Computed values

When fresnoite-type K$_{2}$V$_{3}$O$_{8}$ is calculated with r²SCAN (remark: the magnetic order is undecided), the net magnetic moment is 1.00 μB/formula unit.

When Os$_{3}$CuAl$_{6}$ (P4/mmm) is calculated with r²SCAN, the net magnetic moment is 0.00 μB/formula unit.